Simulation summary

Task: estimate the HSE06 hybrid DFT result for germanium on the cadmium site (Ge_Cd) in orthorhombic CdGeN2 (Pna2_1, orthorhombic) (remark: further charges may be stable).
Answer: (2+/+) double donor level above the valence band 2.20 eV, (2+/+) double donor level below the conduction band 0.07 eV, (+/0) donor level above the valence band 2.25 eV and (+/0) donor level below the conduction band 0.02 eV

Q: What does r2SCAN+rVV10 with HSE06 band edges give for the rubidium self-interstitial (Rb_i) in orthorhombic KRbS (Pnma, orthorhombic)?
A: The (+/0) donor level above the valence band is 3.33 eV and the (+/0) donor level below the conduction band is 0.08 eV.

Task: estimate the HSE06 hybrid DFT result for an indium-site vacancy (V_In) in tetragonal InMg2AgS4 (I-42m, tetragonal) (remark: further charges may be stable).
Answer: (3+/+) transition level above the valence band 0.22 eV, (3+/+) transition level below the conduction band 2.60 eV, (+/-) transition level above the valence band 1.57 eV, (+/-) transition level below the conduction band 1.25 eV, (-/3-) transition level above the valence band 2.35 eV and (-/3-) transition level below the conduction band 0.47 eV

Task: estimate the HSE06 hybrid DFT result for a sulfur-for-oxygen substitution (S_O) in monoclinic MgP2O6 (C2/c, monoclinic) (crystallographic site 8f, atomic coordinates (0.08, 0.11, 0.15)).
Answer: (+/0) donor level above the valence band 0.73 eV and (+/0) donor level below the conduction band 7.01 eV

Q: What does r2SCAN+rVV10 with HSE06 band edges give for a carbon-for-phosphorus substitution (C_P) in monoclinic ZnSr2SbP (P2_1/m, monoclinic)?
A: The (0/-) acceptor level above the valence band is 0.39 eV and the (0/-) acceptor level below the conduction band is 0.61 eV.

Task: estimate the DD-RSH-CAM result for interstitial N in ScWN3 (P21/m) (remark: further charges may be stable).
Answer: (3+/+) transition level above the valence band 1.23 eV, (3+/+) transition level below the conduction band 1.67 eV, (+/0) donor level above the valence band 1.73 eV, (+/0) donor level below the conduction band 1.17 eV, (0/-) acceptor level above the valence band 2.66 eV and (0/-) acceptor level below the conduction band 0.24 eV

Q: What does r2SCAN with HSE06 band edges give for a fluorine-for-oxygen substitution (F_O) in orthorhombic Ag2SiO3 (P2_12_12_1, orthorhombic) (on the 4a site, fractional coordinates 0.1, 0.94, 0.96) (remark: further charges may be stable)?
A: The (+/0) donor level above the valence band is 1.93 eV and the (+/0) donor level below the conduction band is 0.09 eV.

Task: estimate the HSE06 hybrid DFT result for Sn vacancy in K3PaSn2S6 (C2/m).
Answer: (0/2-) transition level above the valence band 0.40 eV and (0/2-) transition level below the conduction band 1.66 eV

Task: estimate the HSE06 hybrid DFT result for Cr on Si's site in amorphous SiO2 (mean over sites) (remark: this method failed its lab check; a learned potential made the glass; HSE06 spreads holes too much in silica).
Answer: (+/0) donor level above the valence band 1.47 eV, (+/0) donor level below the conduction band 6.03 eV, (0/-) acceptor level above the valence band 4.34 eV, (0/-) acceptor level below the conduction band 3.15 eV, (-/2-) double acceptor level above the valence band 7.08 eV and (-/2-) double acceptor level below the conduction band 0.41 eV

Q: What does r2SCAN with HSE06 band edges give for magnesium on the beryllium site (Mg_Be) in monoclinic Be2MgS3 (Cc, monoclinic) (on the 4a site, fractional coordinates 0.5, 0.24, 0.99)?
A: The (+/0) donor level above the valence band is 0.07 eV and the (+/0) donor level below the conduction band is 4.04 eV.

Q: What does r2SCAN with HSE06 band edges give for a molybdenum-site vacancy (V_Mo) in orthorhombic MoYB4 (Pbam, orthorhombic) (remark: further charges may be stable)?
A: The (-/2-) double acceptor level above the valence band is 0.11 eV and the (-/2-) double acceptor level below the conduction band is 0.42 eV.

Task: estimate the HSE06 hybrid DFT result for a barium-for-potassium substitution (Ba_K) in cubic AgK2Sb3O9 (Pn-3, cubic).
Answer: (+/0) donor level above the valence band 2.86 eV and (+/0) donor level below the conduction band 0.05 eV

Q: What does HSE06 hybrid DFT give for the bismuth self-interstitial (Bi_i) in triclinic Nb3Bi7O18 (P1, triclinic)?
A: The (3+/+) transition level above the valence band is 2.80 eV and the (3+/+) transition level below the conduction band is 0.46 eV.

Task: estimate the r2SCAN with HSE06 band edges result for C on N's site in Li3AlN2 (Ia-3) (site 24d at 0.22 0 0.25).
Answer: (+/0) donor level above the valence band 0.99 eV, (+/0) donor level below the conduction band 3.16 eV, (0/-) acceptor level above the valence band 2.10 eV and (0/-) acceptor level below the conduction band 2.05 eV

Q: What does r2SCAN with HSE06 band edges give for a gallium-for-silicon substitution (Ga_Si) in cubic HfRu2Si (Fm-3m, cubic) (remark: Its formation energy is below zero at every Fermi level, so either the crystal takes up this defect in bulk, or a competing phase that would limit it isn't listed)?
A: The (0/-) acceptor level above the valence band is 0.00 eV and the (0/-) acceptor level below the conduction band is 0.84 eV.

Task: estimate the r2SCAN with HSE06 band edges result for a fluorine-for-sulfur substitution (F_S) in monoclinic Sc2Se2S (C2/m, monoclinic).
Answer: (+/0) donor level above the valence band 1.52 eV and (+/0) donor level below the conduction band 0.01 eV